Computed values

formula & space group & case & method & remark & result & experiment \\
\hline
SrCd2O3 & Immm & - & AK13 & - & one-third of the trace of the high-frequency dielectric tensor 4.361; zero-frequency electronic refractive index (directional average) 2.088 & - \\
Cs2CdS2 & Ibam & under biaxial strain of +0.8% in the (010) plane & r²SCAN+D3(BJ)-ATM & - & one-third of the trace of the high-frequency dielectric tensor 3.747; zero-frequency electronic refractive index (directional average) 1.936 & - \\
SrPbCu4O4 & I-4m2 & - & PBEsol & - & one-third of the trace of the high-frequency dielectric tensor 8.133; zero-frequency electronic refractive index (directional average) 2.852 & - \\
LiAgAl2Te3Se & Cm & - & PBEsol & doubtful & one-third of the trace of the high-frequency dielectric tensor 7.254; zero-frequency electronic refractive index (directional average) 2.693 & - \\
Cs6AgAuO2 & P-6m2 & - & r2SCAN & - & one-third of the trace of the high-frequency dielectric tensor 4.498; zero-frequency electronic refractive index (directional average) 2.121 & - \\
Tl6WO12 & R-3 & in the Sc6WO12 lattice & PBEsol & doubtful & one-third of the trace of the high-frequency dielectric tensor 6.722; zero-frequency electronic refractive index (directional average) 2.593 & - \\
NaLiCdTiO4 & I-4 & under biaxial strain of +3% in the (001) plane & r²SCAN+D3(BJ) & - & one-third of the trace of the high-frequency dielectric tensor 3.402; zero-frequency electronic refractive index (directional average) 1.844; birefringence Δn (n_e − n_o) 0.024 & - \\
sodium hexafluorostannate(IV) & P-31m & - & AM05 & - & one-third of the trace of the high-frequency dielectric tensor 2.007; zero-frequency electronic refractive index (directional average) 1.417; birefringence Δn (n_e − n_o) 0.004 & - \\
Mg2BeCd3Te6 & P3m1 & - & PBEsol & doubtful & one-third of the trace of the high-frequency dielectric tensor 7.425; mean phonon thermal conductivity κ_ph at a temperature of 300 K 2.877 W m⁻¹ K⁻¹; lattice thermal conductivity κ_⊥ (normal to c) at 300 K 3.188 W m⁻¹ K⁻¹; c-axis lattice thermal conductivity at 300 K 2.254 W m⁻¹ K⁻¹; isotopically pure lattice thermal conductivity κ_pure at 300 K, averaged over x, y and z 2.928 W m⁻¹ K⁻¹; zero-frequency electronic refractive index (directional average) 2.725 & - \\
Al4SiO8 & C2/m & - & r²SCAN+D3(BJ)-ATM & - & one-third of the trace of the high-frequency dielectric tensor 2.907; zero-frequency electronic refractive index (directional average) 1.705 & Al4SiO8 (2:1 mullite, Pbam): refractive index = 1.66 (approximate average index) \\
Ca2Cd2AsS2Cl & Imm2 & - & r2SCAN & doubtful & one-third of the trace of the high-frequency dielectric tensor 6.749; zero-frequency electronic refractive index (directional average) 2.598 & - \\
AlSiAs & Cm & - & PBEsol & doubtful & one-third of the trace of the high-frequency dielectric tensor 11.14; zero-frequency electronic refractive index (directional average) 3.337 & - \\